Computed values

Crystal; Symmetry; Method; Result
tetragonal intermetallic Y2Pt2In; #127; DFT (PBEsol); "unit-cell volume 213.5 Å³; number of formula units Z 2"
BiInSe3; R3m; PET-OMAD-S+D3(BJ) (machine-learned potential); "cell volume V (hexagonal axes, 15 atoms) 373.3 Å³; volume per atom 24.89 Å³"
tetragonal Ga2AsN; #115; PET-OMAD-S (machine-learned potential); volume of the unit cell (4 atoms) 65.66 Å³
trigonal Zr2NbC2N; #164; OFR2; "volume of the conventional unit cell 71.96 Å³; number of atoms in the cell 6; volume per atom 11.99 Å³"
NiAs-type scandium monotelluride; #194; r2SCAN meta-GGA; unit cell volume (4 atoms) 102.6 Å³
monoclinic LaYTaNbO8; #5; MACE-MPA-0 (machine-learned potential); "volume of the conventional unit cell 322.7 Å³; number of formula units Z 2; volume per atom 13.45 Å³"
orthorhombic intermetallic LiCa5Hg5Sn; #44; MACE-MPA-0 (machine-learned potential); "volume of the conventional unit cell 637.1 Å³; number of atoms in the cell 24; volume per atom 26.55 Å³"
Gd4Pd3PtBi4; P-43m; DFT (PBEsol); "cell volume 296.9 Å³; number of atoms in the cell 12"
tetragonal mercury beryllium telluride HgBe6Te7; #119; DFT (PBEsol); unit cell volume (Z = 2) 662.8 Å³
tetragonal Sc5SiSe4; #87; r2SCAN+rVV10; cell volume (20 atoms) 405.2 Å³
monoclinic AlBNP; #12; r2SCAN+rVV10; cell volume (Z = 4) 203.1 Å³
orthorhombic indium telluride In2Te; #63; MS0; unit cell volume (Z = 4) 358.5 Å³
monoclinic intermetallic Y2Mg3Rh2; #12; r2SCAN meta-GGA; unit-cell volume (14 atoms) 299.9 Å³
W2MoTe6; C2/m; rev-vdW-DF2; "unit-cell volume (18 atoms) 462.2 Å³; volume per atom 25.68 Å³"
monoclinic Rb3NaAuICl2; #6; DFT (PBEsol); "unit-cell volume 287.1 Å³; number of atoms in the cell 8"
tetragonal cupric selenide; #131; DFT (PBEsol); "conventional cell volume 82.11 Å³; number of atoms in the cell 4"
hexagonal intermetallic ScNbZr6; #187; BEEF-vdW; conventional cell volume (Z = 1) 182.1 Å³
monoclinic LiCd2AlSiP4; #5; r2SCAN meta-GGA; "conventional cell volume 364.1 Å³; number of atoms in the cell 18; volume per atom 20.23 Å³"
orthorhombic TaNb3C2N2; #25; DFT (PBE); "volume of the conventional unit cell 87.62 Å³; number of formula units Z 1"
tetragonal platinum rhodium oxide Pt3RhO5; #84; r2SCAN+rVV10; "volume of the conventional unit cell 221.8 Å³; number of atoms in the cell 18"
tetragonal intermetallic Hf5Hg4Al; #123; HSE12s+SOC; "volume of the unit cell (10 atoms) 202.7 Å³; volume per atom 20.27 Å³"
SnSi2Ge3; I-4m2; DFT (PBEsol); "volume of the conventional unit cell (Z = 2) 281.6 Å³; volume per atom 23.47 Å³"
monoclinic gadolinium ruthenium oxide GdRuO4; #7; r2SCAN meta-GGA; "unit cell volume (Z = 2) 147.1 Å³; volume per atom 12.26 Å³"
YAgCuZn; F-43m; r2SCAN meta-GGA; "unit cell volume 289.8 Å³; number of atoms in the cell 16; volume per atom 18.11 Å³"